With PET-OMat-S (machine-learned potential), we obtain for tetragonal Sn₃SeTe₂ (#139) a unit cell volume of 374.5 Å³ and a number of atoms in the cell of 12.
Calculations on tetragonal CoMo₃ (#123) with DFT-PBE yield a conventional cell volume of 58.52 Å³ and a number of atoms in the cell of 4.
With DFT-r2SCAN, we obtain for AlN (F-43m) a unit-cell volume of 83.32 Å³, a number of formula units Z of 4 and a volume per atom of 10.42 Å³.
With PBE+U, we obtain for tetragonal Pd₄GdB₄ (#137) a unit cell volume of 224.6 Å³ and a number of atoms in the cell of 18.
With DFT-PBE, we obtain for orthorhombic CdPdCa₂ (#38) a cell volume of 216.5 Å³ and a number of formula units Z of 2.
With PET-OMat-S (machine-learned potential), we obtain for zinc-blende AlP (F-43m) a unit cell volume of 167.1 Å³, a number of atoms in the cell of 8 and a volume per atom of 20.89 Å³.
With DFT-r2SCAN, we obtain for orthorhombic In₃Mg₂Y (#65) a unit cell volume of 282.8 Å³ and a number of atoms in the cell of 12.
With rSCAN, we obtain for monoclinic SnSiO₄ (#4) a unit-cell volume of 213.7 Å³, a number of formula units Z of 2 and a volume per atom of 17.81 Å³.